Calculated properties

We ran r2SCAN with HSE06 band edges on cobalt at the zirconium position (Co_Zr) in rhombohedral calcium yttrium zirconium oxide CaY2ZrO6 in No. 146 (remark: further charges may be stable) and found that its emission width at 300 K (hole capture at charge -2) is 0.63 eV.
When thulium at the cadmium position (Tm_Cd) in tetragonal ordered Cd0.5Zn0.5GeP2 in No. 82 is calculated with r2SCAN with HSE06 band edges, the emission width at 300 K (hole capture at charge 0) is 0.20 eV.
We ran r2SCAN with HSE06 band edges on tungsten at the tantalum position (W_Ta) in orthorhombic strontium tantalum nitride Sr2TaN3 in No. 36 (remark: further charges may be stable) and found that its emission width at 300 K (hole capture at charge 0) is 0.60 eV.
When interstitial Cu in P2O5 in Fdd2 is calculated with r2SCAN with HSE06 band edges, the emission width at 300 K (electron capture at charge +2) is 0.76 eV.
When potassium at the barium position (K_Ba) in hexagonal Ba3Te2O9 in No. 194 (Wyckoff 4f, x = 1/3, y = 2/3, z = 0.56) is calculated with r2SCAN with HSE06 band edges (remark: further charges may be stable), the emission width at 300 K (electron capture at charge 0) is 0.68 eV.
When a chromium interstitial (Cr_i) in 4H-silicon carbide in No. 186 is calculated with HSE06, the emission width at 300 K (electron capture at charge +2) is 0.44 eV.
We ran r2SCAN with HSE06 band edges on an oxygen interstitial (O_i) in hexagonal Ca(OH)Cl (calcium hydroxychloride) in No. 186 (remark: further charges may be stable) and found that its emission width at 300 K (hole capture at charge -2) is 0.73 eV.
When a vacancy on the oxygen sublattice (V_O) in hexagonal indium aluminum oxide InAlO3 in No. 194 (Wyckoff 4f, x = 1/3, y = 2/3, z = 0.09) is calculated with r2SCAN with HSE06 band edges (remark: further charges may be stable), the emission width at 300 K (hole capture at charge +1) is 0.61 eV.
When Sm on Ba's site in scheelite-type BaWO4 in I41/a is calculated with r2SCAN with HSE06 band edges (remark: further charges may be stable), the emission width at 300 K (hole capture at charge 0) is 0.74 eV.
When cobalt at the lanthanum position (Co_La) in hexagonal AgLa3SiS7 in No. 173 is calculated with r2SCAN with HSE06 band edges (remark: further charges may be stable), the emission width at 300 K (hole capture at charge -2) is 0.42 eV.
When potassium at the barium position (K_Ba) in tetragonal ScBa2O3F in No. 107 (2a position with (x, y, z) = (0, 0, 0)) is calculated with r2SCAN with HSE06 band edges (remark: further charges may be stable), the emission width at 300 K (electron capture at charge 0) is 0.57 eV.
We ran r2SCAN+rVV10 with HSE06 band edges on carbon at the arsenic position (C_As) in monoclinic ordered Ca3SbAs0.5P0.5 in No. 14 and found that its emission width at 300 K (electron capture at charge 0) is 0.32 eV.